Within MACE-MPA-0 (machine-learned potential), AgPd3 (Pm-3m) is found to have a unit cell volume of 63.94 Å³ and a number of formula units Z of 1.
MnAl (P4/mmm) was studied in HISS (remark: doubtful), where its unit cell volume (2 atoms) equals 30.33 Å³.
Within vdW-DF3-opt2, Rb3Sb2Br9 (P-3m1) is found to have a cell volume V of 495.6 Å³ and a number of formula units Z of 1.
Within r2SCAN meta-GGA, K2Lu2HfO6 (C2/m) is found to have a volume of the conventional unit cell of 355.7 Å³ and a number of atoms in the cell of 22.
Rb4Cd3Cl10 (I4/mmm) was studied in r2SCAN+rVV10, where its cell volume V equals 980.9 Å³ and its number of formula units Z equals 2.
Within DFT (PBEsol), ZrGa2-type TiAl2 is found to have a volume of the unit cell of 186.8 Å³ and a number of atoms in the cell of 12.
Within r2SCAN meta-GGA, Y2Co5Ga2 (R-3m) is found to have a unit cell volume (hexagonal axes) of 811.6 Å³, a number of formula units Z of 6 and a volume per atom of 15.03 Å³.
Sc2InN3 (P-3m1) was studied in SCAN, where its volume of the conventional unit cell equals 70.48 Å³ and its number of atoms in the cell equals 6.
In3Al3PAs5 (P3m1) was studied in MS-PBEl, where its conventional cell volume equals 306.8 Å³ and its number of formula units Z equals 1.
SrV2O5 (P2_12_12_1) was studied in r2SCAN+U, where its unit cell volume (32 atoms) equals 413.4 Å³.
Within r2SCAN meta-GGA, Li3Ta2NbIr3Ga3 (P3m1) is found to have a volume of the conventional unit cell of 172.0 Å³ and a number of formula units Z of 1.
ZnTe (P63mc) was studied in r2SCAN meta-GGA, where its volume of the unit cell (8 atoms) equals 226.0 Å³ and its volume per atom equals 28.25 Å³.
La2InO2 (I4/mmm) was studied in DFT-LDA (remark: doubtful: it relaxed to a cell whose proportions differ from the given one's by over 8%), where its conventional cell volume equals 222.3 Å³ and its number of atoms in the cell equals 10.
Cs2NaNbSn5 (Cmcm) was studied in DFT (PBE), where its conventional cell volume (36 atoms) equals 1399 Å³ and its volume per atom equals 38.87 Å³.
HfZr2AlC4 (Pmmm) was studied in PET-OMAD-S (machine-learned potential), where its cell volume V equals 96.19 Å³ and its number of atoms in the cell equals 8.
SnTe (P6_3/mmc) was studied in DFT (PBEsol), where its unit-cell volume equals 156.2 Å³ and its number of formula units Z equals 2.